## Ta2MoO8 in Cm
DFT-r2SCAN results
density: 6.39 g cm⁻³
formation energy with respect to competing phases: 40 meV per atom
cohesive energy per atom: 6.72 eV atom⁻¹

## CsAsF4 (cesium tetrafluoroarsenite) in P2_1
DFT-r2SCAN results
density: 3.76 g cm⁻³
formation energy with respect to competing phases: -17 meV per atom
cohesive energy per atom: 3.76 eV atom⁻¹

## TiCoGe in F-43m
DFT-r2SCAN results
density: 6.70 g cm⁻³
formation energy with respect to competing phases: 121 meV per atom
cohesive energy per atom: 4.88 eV atom⁻¹
density of states at the Fermi energy: 0.88 per eV per atom

## rock-salt tantalum(III) nitride
DFT-r2SCAN results
density: 15.24 g cm⁻³
cohesive energy per atom: 7.33 eV atom⁻¹
density of states at the Fermi energy: 0.365 per eV per atom
experiment: density 15.6 g/cm³ (δ, fcc); TaN (hexagonal, P-62m): cohesive energy 7.8 eV per atom (atomization enthalpy at 298 K, thermochemical cycle)

## CoMnO2 in Pmc2_1
r²SCAN+U results
density: 4.80 g cm⁻³
formation energy with respect to competing phases: 15 meV per atom

## Mn4BeB3 in Pm
DFT-r2SCAN results
density: 6.22 g cm⁻³
formation energy with respect to competing phases: 58 meV per atom
cohesive energy per atom: 4.75 eV atom⁻¹
density of states at the Fermi energy: 0.35 per eV per atom

## Na2BeCl4 (sodium tetrachloroberyllate) in Pmn2_1
DFT-r2SCAN results
density: 1.73 g cm⁻³
formation energy with respect to competing phases: 52 meV per atom

## ScNb4GaSi3 in P2_1
DFT-r2SCAN results
density: 6.38 g cm⁻³
formation energy with respect to competing phases: 15 meV per atom
cohesive energy per atom: 5.91 eV atom⁻¹
density of states at the Fermi energy: 0.15 per eV per atom

## SrWO4 (strontium tungsten oxide) in I4_1/amd
DFT-r2SCAN results
density: 5.49 g cm⁻³
formation energy with respect to competing phases: 49 meV per atom
cohesive energy per atom: 6.36 eV atom⁻¹
experiment: SrWO4 (tetragonal, I41/a): density 6.372 g/cm³ (X-ray)

## Ca3EuN2H2 in R-3m
DFT-r2SCAN results
density: 3.81 g cm⁻³
formation energy with respect to competing phases: 141 meV per atom
cohesive energy per atom: 3.64 eV atom⁻¹
density of states at the Fermi energy: 0.43 per eV per atom

## TlIn3I4 in Pmm2
r²SCAN+rVV10 results
density: 5.98 g cm⁻³
formation energy with respect to competing phases: 2 meV per atom
cohesive energy per atom: 2.58 eV atom⁻¹

## SrRh3Si2 in P6/mmm
DFT-r2SCAN results
density: 7.51 g cm⁻³
cohesive energy per atom: 5.51 eV atom⁻¹
density of states at the Fermi energy: 0.29 per eV per atom

## CsCuF3 in I4/mcm
DFT-r2SCAN results
density: 5.17 g cm⁻³
cohesive energy per atom: 3.78 eV atom⁻¹

## Ti2CuBe3 in R-3m
DFT-PBEsol results
density: 4.55 g cm⁻³
density of states at the Fermi energy: 0.52 per eV per atom

## CsGeCl3 (cesium trichlorogermanate) in P2_12_12_1
r²SCAN+rVV10 results
density: 3.32 g cm⁻³
cohesive energy per atom: 3.34 eV atom⁻¹
experiment: CsGeCl3 (hexagonal): density 3.15 g/cm³ (298 K)

## K2WS4 in Pnma
r²SCAN+rVV10 results
density: 3.36 g cm⁻³
formation energy with respect to competing phases: -94 meV per atom
cohesive energy per atom: 4.36 eV atom⁻¹

## ScNbSe2I5 in F222
r²SCAN+D4 results
density: 4.82 g cm⁻³
formation energy with respect to competing phases: 30 meV per atom

## NiCo2O3 in P-3m1
r²SCAN+rVV10 results
density: 6.74 g cm⁻³
formation energy with respect to competing phases: 83 meV per atom
cohesive energy per atom: 5.05 eV atom⁻¹

## Zr2P3S in P4mm
r²SCAN+rVV10 results
density: 5.04 g cm⁻³
formation energy with respect to competing phases: 32 meV per atom
cohesive energy per atom: 5.56 eV atom⁻¹
density of states at the Fermi energy: 0.18 per eV per atom

## MgVO2 in R-3m
r²SCAN+rVV10 results
density: 4.71 g cm⁻³
cohesive energy per atom: 5.76 eV atom⁻¹

## CeThBr7 in R3m
r²SCAN+U results
density: 5.22 g cm⁻³
formation energy with respect to competing phases: 85 meV per atom

## LiLaNi4Si3 in Cmcm
DFT-r2SCAN results
density: 6.01 g cm⁻³
formation energy with respect to competing phases: 13 meV per atom
cohesive energy per atom: 4.87 eV atom⁻¹
density of states at the Fermi energy: 0.54 per eV per atom

## Cs2BiInF6 in Fm-3m
DFT-r2SCAN results
density: 5.12 g cm⁻³
cohesive energy per atom: 3.70 eV atom⁻¹

## KCuSe2 in Pmmm
DFT-r2SCAN results
density: 3.97 g cm⁻³
formation energy with respect to competing phases: 39 meV per atom
cohesive energy per atom: 3.11 eV atom⁻¹
density of states at the Fermi energy: 0.23 per eV per atom

## cubic perovskite strontium nickelate
DFT-r2SCAN results
density: 5.89 g cm⁻³
formation energy with respect to competing phases: 211 meV per atom
cohesive energy per atom: 4.74 eV atom⁻¹
density of states at the Fermi energy: 0.84 per eV per atom

## KIn5S8 in C2/m
DFT-r2SCAN results
density: 4.30 g cm⁻³
formation energy with respect to competing phases: -2 meV per atom
cohesive energy per atom: 3.49 eV atom⁻¹

## Li2PdSi in F-43m
DFT-r2SCAN results
density: 4.78 g cm⁻³
cohesive energy per atom: 3.52 eV atom⁻¹
density of states at the Fermi energy: 0.32 per eV per atom

## delafossite copper aluminum dioxide in R-3m
DFT-r2SCAN results
density: 5.14 g cm⁻³
formation energy with respect to competing phases: -27 meV per atom
cohesive energy per atom: 5.58 eV atom⁻¹
experiment: density 5.06 g/cm³ (delafossite)

## K2PtBr6 in I4/m
r²SCAN+rVV10 results
density: 4.71 g cm⁻³
formation energy with respect to competing phases: -93 meV per atom
cohesive energy per atom: 3.02 eV atom⁻¹
experiment: K2PtBr6 (Fm-3m): density 4.66 g/cm³

## LuAl(BO3)2 in R-3
DFT-r2SCAN results
density: 5.60 g cm⁻³
formation energy with respect to competing phases: 10 meV per atom
cohesive energy per atom: 6.88 eV atom⁻¹

## K2FeAu(CN)4 in P2/m
DFT-r2SCAN results
density: 3.02 g cm⁻³
formation energy with respect to competing phases: 281 meV per atom
cohesive energy per atom: 4.94 eV atom⁻¹

## CaGdAlO4 (calcium gadolinium aluminum oxide) in I4mm
DFT-r2SCAN results
density: 6.02 g cm⁻³
formation energy with respect to competing phases: 5 meV per atom
cohesive energy per atom: 6.48 eV atom⁻¹